Simulation summary

With r²SCAN+rVV10, we obtain for Bi7AuAs8S24 (P1, #1) a cell volume V (Z = 1) of 953.6 Å³.
With DFT (PBEsol), we obtain for NbSiC2 (Pm, #6) a volume of the unit cell of 236.2 Å³ and a number of formula units Z of 5.
Calculations on Tl6SiGeF14 (Cmmm, #65) with DFT (PBEsol) yield a unit cell volume of 732.0 Å³ and a number of atoms in the cell of 44.
Calculations on Sc2MnGeO6 (R3) with PET-OMat-S (machine-learned potential) yield a cell volume (hexagonal axes, Z = 3) of 342.3 Å³ and a volume per atom of 11.41 Å³.
With r²SCAN+U, we obtain for AcNpTiO6 (P312) a cell volume V of 137.4 Å³, a number of atoms in the cell of 9 and a volume per atom of 15.27 Å³.
With r²SCAN+rVV10, we obtain for Cs2SrMnBr6 (P-3m1, #164) a cell volume of 363.5 Å³ and a number of formula units Z of 1.
With vdW-DF3-opt1, we obtain for T′-La2CuO4 (I4/mmm) a unit cell volume of 198.3 Å³, a number of atoms in the cell of 14 and a volume per atom of 14.16 Å³.
Calculations on Nb9TeSe5 (Fmm2) with r²SCAN+D3(BJ) yield a volume of the unit cell of 1189 Å³ and a number of formula units Z of 4.
With PBE+D3, we obtain for ordered GaAs0.8Sb0.2 (Cm, #8) a cell volume V (20 atoms) of 497.4 Å³.
With DFT (LDA), we obtain for CsRbTeI6 (F-43m, #216) a conventional cell volume of 1482 Å³ and a number of atoms in the cell of 36.
Calculations on ScGa7Al24N32 (Cm) with r²SCANh yield a volume of the conventional unit cell of 1364 Å³ and a number of formula units Z of 2.
With DFT (r2SCAN), we obtain for ordered OsGa2.5Al0.5 (Cmm2, #35) a unit cell volume of 569.6 Å³ and a number of atoms in the cell of 32.
Calculations on LiAuO2 (C2/m) with PBEsol+D3(BJ) yield a unit cell volume (8 atoms) of 85.47 Å³.
With MACE-MPA-0 (machine-learned potential), we obtain for IrCoSi2 (P21) a cell volume (Z = 2) of 96.91 Å³.
With r²SCAN+D4, we obtain for NbSiSe2Br6 (P1) a conventional cell volume of 620.6 Å³ and a number of formula units Z of 2.
Calculations on Ag2HgSnS4 (I-42m, #121) with DFT (r2SCAN) yield a conventional cell volume (16 atoms) of 395.6 Å³.
Calculations on MgAu2Ga (P6_3/mmc, #194) with DFT (r2SCAN) yield a unit cell volume (Z = 2) of 144.7 Å³.
With rev-vdW-DF2, we obtain for V5CrRu4 (P4/mmm, #123) a unit cell volume (Z = 1) of 130.8 Å³.
Calculations on cubic aluminum monophosphide with r²SCAN+D4 yield a cell volume V (Z = 4) of 162.4 Å³.
Calculations on BPO4 (boron orthophosphate) (Cm, #8) with hybrid DFT (HSE06) yield a cell volume of 136.4 Å³, a number of atoms in the cell of 12 and a volume per atom of 11.37 Å³.
Calculations on Cr3C2 (trichromium dicarbide) (Cmcm, #63) with HISS yield a cell volume (Z = 4) of 168.4 Å³.
Calculations on B4AsPSb2 (P-42m, #111) with MACE-MPA-0 (machine-learned potential) yield a unit cell volume (8 atoms) of 123.8 Å³.
With DFT (PBE), we obtain for NaNbN2 (R-3m) a cell volume V (hexagonal axes, Z = 3) of 145.3 Å³ and a volume per atom of 12.11 Å³.
Calculations on YBi2O4Cl (P4/mmm, #123) with PET-MAD-S 1.6 (machine-learned potential) yield a unit cell volume of 133.8 Å³ and a number of atoms in the cell of 8.
Calculations on MgCd7Se8 (F-43m, #216) with r²SCAN+rVV10 yield a volume of the unit cell of 1797 Å³, a number of formula units Z of 4 and a volume per atom of 28.08 Å³.
Calculations on Hg2GeSiAs4 (P1, #1) with DFT (PBEsol) yield a unit cell volume of 399.2 Å³ and a number of atoms in the cell of 16.
With DFT (PBEsol), we obtain for BaLa2O4 (Cmcm, #63) a unit cell volume (28 atoms) of 500.7 Å³ and a volume per atom of 17.88 Å³.
With rSCAN, we obtain for Cs2TlRhCl6 (Fm-3m, #225) a unit cell volume (Z = 4) of 1207 Å³.
With PET-MAD-S 1.6 (machine-learned potential), we obtain for Cd6Se5Te (Cm) a volume of the unit cell of 717.0 Å³ and a number of atoms in the cell of 24.
With DFT (PBE), we obtain for BiRhO (P4/nmm) a unit cell volume (Z = 2) of 104.0 Å³ and a volume per atom of 17.34 Å³.
Calculations on Lu2InGaC2O2 (P3m1, #156) with DFT (PBEsol) yield a unit-cell volume of 111.0 Å³ and a number of formula units Z of 1.
Calculations on LuSbSe (I4/mmm, #139) with optB88-vdW yield a cell volume V (12 atoms) of 301.4 Å³ and a volume per atom of 25.12 Å³.